DFT results

crystal  space group  theory  result
Fe  Fm-3m, no. 225  MACE-MPA-0 (machine-learned potential)  unit cell volume 41.18 Å³; number of atoms in the cell 4
BaSrHf2O6  P4/mmm, no. 123  DFT-PBEsol  unit cell volume 142.0 Å³; number of atoms in the cell 10; volume per atom 14.20 Å³
wurtzite GaN  P63mc, no. 186  TPSS  unit cell volume (4 atoms) 46.44 Å³; volume per atom 11.61 Å³
Pt3Zn  P4/mmm  BEEF-vdW  unit cell volume (Z = 1) 61.72 Å³
NaMn4SbO7  Cmc21, no. 36  PBE+U  unit cell volume (Z = 4) 724.4 Å³
Hf2Zr3Rh3  Immm, no. 71  DFT-PBEsol  unit cell volume (Z = 2) 290.0 Å³
K2NaRbAg2Bi2  Pm, no. 6  DFT-PBEsol  unit cell volume 269.6 Å³; number of formula units Z 1
TaAgAl  Imma  DFT-PBEsol  unit cell volume (Z = 4) 192.2 Å³
MgPdPb  F-43m, no. 216  DFT-r2SCAN  unit cell volume (Z = 4) 266.4 Å³
delafossite AgInO2  R-3m  SevenNet-l3i5 (machine-learned potential)  unit cell volume (hexagonal axes) 185.5 Å³; number of atoms in the cell 12; volume per atom 15.46 Å³
UCoGa5  P4/mmm, no. 123  DFT-r2SCAN  unit cell volume (Z = 1) 128.7 Å³
zinc-blende NbN  F-43m  AM05  unit cell volume 106.9 Å³; number of atoms in the cell 8
MgNiTi2O6  R3  r2SCAN+U  unit cell volume (hexagonal axes) 305.7 Å³; number of formula units Z 3
Ga2SeS  P3m1, no. 156  r2SCAN+D3(BJ)  unit cell volume 367.5 Å³; number of formula units Z 4
NaAg4Cl5  I4/mmm  GFN1-xTB (tight binding)  unit cell volume (20 atoms) 423.7 Å³
SrHgRuO5  P63/m  DFT-r2SCAN  unit cell volume 698.9 Å³; number of atoms in the cell 48; volume per atom 14.56 Å³